[r²SCAN+rVV10] BaInSb in Cm: conventional cell volume = 418.1 Å³, number of formula units Z = 4
[PET-OMAD-S+D3(BJ) (machine-learned potential)] anatase-type ZrO2 in I41/amd: conventional cell volume = 167.8 Å³, number of atoms in the cell = 12, volume per atom = 13.98 Å³
[PET-OMat-S (machine-learned potential)] Zr3Si3N8 in Pm, monoclinic: conventional cell volume (14 atoms) = 193.5 Å³
[r²SCAN] CsCo4S4I in Cmmm, orthorhombic: conventional cell volume (20 atoms) = 452.8 Å³
[r²SCAN+rVV10] C14H28Cu2O20 in P-1, triclinic: conventional cell volume (Z = 1) = 524.8 Å³
[PBE] tetragonal WSi2 in I4/mmm: conventional cell volume = 81.73 Å³, number of formula units Z = 2
[rev-vdW-DF2] W2MoS2Se2Te2 in P3m1, trigonal: conventional cell volume = 195.9 Å³, number of atoms in the cell = 9
[PBEsol] SrBiFeZrO6 in R3, rhombohedral (remark: not the ground state): conventional cell volume (hexagonal axes) = 393.0 Å³, number of formula units Z = 3, volume per atom = 13.10 Å³
[PBEsol] CuPt in Pmma, orthorhombic: conventional cell volume = 53.00 Å³, number of atoms in the cell = 4
[PBEsol] PbMgSn2S4 in Cmmm, orthorhombic: conventional cell volume (16 atoms) = 362.1 Å³, volume per atom = 22.63 Å³
[r²SCAN+rVV10] NiAs-type BeTe in P63/mmc: conventional cell volume (Z = 2) = 77.08 Å³, volume per atom = 19.27 Å³
[AM05] disilver selenide (Ag2Se) in Pn-3m, cubic: conventional cell volume (Z = 2) = 185.6 Å³, volume per atom = 30.93 Å³
[GFN1-xTB (tight binding)] Nb in Fm-3m: conventional cell volume = 76.55 Å³, number of atoms in the cell = 4
[PBE] Hf4TaNb3Re4 in P2/m, monoclinic: conventional cell volume = 224.0 Å³, number of formula units Z = 1
[PET-MAD-S 1.6 (machine-learned potential)] PtCu3 in C2/m, monoclinic: conventional cell volume (8 atoms) = 100.5 Å³
[PBEsol] GaAl4N5 in I-4, tetragonal: conventional cell volume = 213.1 Å³, number of formula units Z = 2
[BLYP] LiAuAl2Se4 in I-42m, tetragonal: conventional cell volume (16 atoms) = 413.6 Å³
[r²SCAN] Ca4P2Se in Pnma: conventional cell volume (28 atoms) = 764.4 Å³, volume per atom = 27.30 Å³
[r²SCAN+rVV10] Bi3InO6 in R-3, rhombohedral: conventional cell volume (hexagonal axes, 60 atoms) = 974.4 Å³
[PBE] Si2(CN2)N2 in Aea2, orthorhombic: conventional cell volume (28 atoms) = 379.7 Å³, volume per atom = 13.56 Å³
[r²SCAN] LiCr2BO8 in P-4: conventional cell volume = 175.7 Å³, number of atoms in the cell = 12
[PET-OMat-S (machine-learned potential)] Na2YBiSb in P4/nmm, tetragonal: conventional cell volume = 299.1 Å³, number of atoms in the cell = 10
[r²SCAN] caesium silver indium chloride double perovskite in Fm-3m, cubic: conventional cell volume (40 atoms) = 1164 Å³
[r²SCAN] Y3ZrZn2 in P4/mmm, tetragonal: conventional cell volume (6 atoms) = 146.6 Å³